First-principles data

We ran r2SCAN on tetragonal Ca2AlNbO6 [I4/m] and found that its hole eff. mass (ab plane) is 3.0 m0 and its hole effective mass along the c axis is 1.2 m0.
When triclinic C15H15BrN2O3 [P-1] is calculated with r²SCAN+rVV10, the effective hole mass along a direction tilted 14° from the normal to the a–b plane is 7.5 m0 and the hole effective mass at 6° from the b axis is 16 m0.
When rhombohedral TlSnBr3 [R3c] is calculated with r²SCAN+rVV10, the hole eff. mass (ab plane) is 2.3 m0 and the hole effective mass along the c axis is 2.5 m0.
We ran r2SCAN on rhombohedral RbSeF6 [R-3m] and found that its hole eff. mass (ab plane) is 25 m0.
We ran r²SCAN+rVV10 on monoclinic Na3Ac2PuSe6 [C2/m] and found that its effective hole mass along a direction tilted 3° from the c axis is 48 m0.
When tetragonal Tl2InGaTe4 [I-42m] is calculated with r²SCAN+rVV10, the hole eff. mass (ab plane) is 0.32 m0 and the hole effective mass along the c axis is 2.1 m0.
We ran r²SCAN+rVV10 on orthorhombic BaCuInSe3 [Cmcm] and found that its m_h* along a is 0.68 m0, its hole effective mass along the c axis is 2.4 m0 and its hole mass along the b-axis is 3.4 m0.
When FeNpTiO6 [P42nm] is calculated with r²SCAN+U, the hole eff. mass (ab plane) is 9.2 m0 and the hole effective mass along the c axis is 3.9 m0.
When RbTl2SeF [P21/m] is calculated with r²SCAN+rVV10, the hole mass along the b-axis is 0.31 m0, the m_h* along a is 0.37 m0 and the effective mass of holes along c* is 14 m0.
When monoclinic Na3ScTi2Se6 [C2/m] is calculated with r2SCAN, the m_h* along a is 6.3 m0 and the hole mass along the b-axis is 43 m0.
When trigonal Tl3Mg2SnF9 [P-3m1] is calculated with r2SCAN, the hole eff. mass (ab plane) is 10 m0 and the hole effective mass along the c axis is 12 m0.
When BaGa2B2O7 [Cmcm] is calculated with r2SCAN, the hole mass along the b-axis is 2.5 m0, the hole effective mass along the c axis is 6.7 m0 and the m_h* along a is 8.3 m0.
When rhombohedral CsAsP2O8 [R-3] is calculated with r2SCAN, the hole eff. mass (ab plane) is 4.1 m0 and the hole effective mass along the c axis is 2.9 m0.
We ran r2SCAN on Na2CdThS4 [P2/m] and found that its hole eff. mass (6° from [101]) is 0.66 m0, its hole mass along the b-axis is 1.3 m0 and its hole eff. mass (4° from [10−1]) is 2.7 m0.
We ran r2SCAN on TlPd2S3 [P-3m1] and found that its hole eff. mass (ab plane) is 0.70 m0 and its hole effective mass along the c axis is 0.38 m0.
We ran r²SCAN+rVV10 on TlNbO3 [R-3] and found that its hole eff. mass (ab plane) is 0.62 m0 and its hole effective mass along the c axis is 1.9 m0.